r2SCAN run on tetragonal CaTaO2N (calcium tantalum oxynitride) (I4/mcm) finished: E(VB) − E(VB−1) = 0.40 eV
r²SCAN+rVV10 run on monoclinic Na3Pr2TbTe6 (C2/m) finished: E(VB) − E(VB−1) = 0.00 eV
r2SCAN run on trigonal LaAlWO6 (P312) finished: E(VB) − E(VB−1) = 0.07 eV
r2SCAN run on monoclinic NaTlCaO3 (P2_1/m) finished: E(VB) − E(VB−1) = 0.16 eV
r2SCAN run on orthorhombic CdZr2TeO8 (Cmmm) finished: E(VB) − E(VB−1) = 0.19 eV
r²SCAN+rVV10 run on monoclinic C4H2Cl2N2 (P2_1/c) finished: E(VB) − E(VB−1) = 0.00 eV
r²SCAN+rVV10 run on Cs2Li2HfPo4 (C222) finished: E(VB) − E(VB−1) = 0.76 eV
r2SCAN run on tetragonal CdPdF4 (I4/mcm) finished: E(VB) − E(VB−1) = 0.01 eV
r2SCAN run on monoclinic KLiRhF5 (C2/c) finished: E(VB) − E(VB−1) = 0.06 eV
r²SCAN+rVV10 run on tetragonal CsRb2I2Br (I4/mmm) finished: E(VB) − E(VB−1) = 0.00 eV
r²SCAN+rVV10 run on trigonal Cs3MgSn2Cl9 (P-3m1) finished: E(VB) − E(VB−1) = 1.46 eV
r²SCAN+rVV10 run on rhombohedral Cu2PtBr6 (R-3) finished: E(VB) − E(VB−1) = 0.00 eV
r2SCAN run on monoclinic Zn2Ti3O8 (C2/m) finished: E(VB) − E(VB−1) = 0.17 eV
r²SCAN+rVV10 run on Rb2USe3S (Immm) finished: E(VB) − E(VB−1) = 0.17 eV
r²SCAN+rVV10 run on monoclinic C8H12O6P2 (P2_1/c) finished: E(VB) − E(VB−1) = 0.00 eV
r2SCAN run on PmRhTe (F-43m) finished: E(VB) − E(VB−1) = 0.00 eV